Calculated properties

ordered CaSe0.75Te0.25 in I4/mmm
functional: PET-MAD-S 1.6 (machine-learned potential)
bulk elastic modulus: 48 GPa

V6AlAs in Pm-3
functional: DFT-r2SCAN
μ_0M_s: 0.15 T
electron spin polarisation at εF: -38 %

Pb3HgZnS5 in R3m
functional: DFT-HSE06
calculated density: 5.834 g/cm3
average nearest-neighbour interatomic distance: 2.596 Å
unit cell dimension a: 4.073 Å
unit-cell parameter c: 62.27 Å
mean distance d_avg of the 4 nearest atoms from the Pb site: 2.883 Å

NaCdPuCl6 in P-31c
functional: r2SCAN+rVV10
VB1–VB2 splitting in the spin channel of the VBM: 0.00 eV
energy distance to the opposite-spin VBM: 2.36 eV

InSnF3 in Cm
functional: r2SCAN and r2SCAN+rVV10
remark: signs depend on the cell's orientation
r42^el: 1.61 pm/V
r62^el: -2.21 pm/V
r11^el: 0.16 pm/V
r23^el: 1.56 pm/V
r13^el: 0.37 pm/V
r31^el: -1.18 pm/V

Ba3BiP in Pnma
functional: r2SCAN+rVV10
energy above the convex hull: 0.0 meV/atom
cohesive energy (E_coh): 3.78 eV per atom
calculated density: 5.01 g/cm3
energy of formation including the spin-orbit interaction: -1.217 eV per atom

YPd4Au8 in I4/mmm
functional: DFT-r2SCAN
density of states at the Fermi level with spin-orbit coupling: 0.32 per eV per atom

Ba4MgAg3 in Pmm2
functional: DFT-r2SCAN
minimum magnesium–silver bond distance d_min: 2.92 Å
Ag–Ag nearest-neighbor distance: 2.96 Å
minimum barium–silver bond distance d_min: 3.45 Å
minimum barium–magnesium bond distance d_min: 3.60 Å

tetragonal Cu2CdGeSe4, mobile electrons
functional: r2SCAN + SOC
remark: The undoped crystal's own electrons and holes change the coefficient by 10 μV/K or more up to 10¹⁸ per cm³ at 600 K and up to 10¹⁹ at 900 K, and the second set's often at heavier doping and lower temperature too. Those values hang on the gap, and on giving electrons and holes the same relaxation time. r2SCAN usually makes a gap too narrow. HSE06 gives these bands a gap of 0.82 eV
S at carrier concentration 1e+18 cm⁻³ and T = 900 K: -81 uV/K
S at carrier concentration 1e+19 cm⁻³ and T = 900 K: -113 uV/K
S at carrier concentration 1e+20 cm⁻³ and T = 900 K: -117 uV/K

AlBN2 in P-4m2, P = 5 GPa
functional: PET-OMat-S (machine-learned potential)
lattice thermal conductivity (κxx + κyy + κzz)/3 at 300 K: 105.3 W/mK
lattice contribution to the thermal conductivity normal to the c axis at 300 K: 114.1 W/mK
c-axis κ_lat at 300 K: 87.72 W/mK
average lattice thermal conductivity of the isotopically pure crystal at 300 K: 107.8 W/mK

P63/mmc Cd(10-11) on Fm-3m CaO(100)
functional: r2SCAN+rVV10 with HSE06 band edges
remark: this method failed a lab check: a barrier's change between two metals on one substrate
n-type SBH: 2.11 eV
p-type SBH: 3.20 eV

Hf2MoCo in P4/mmm
functional: DFT-r2SCAN
d ln μ/d ln V of the magnetic moment μ: 2.24
inverse volume compressibility: 155 GPa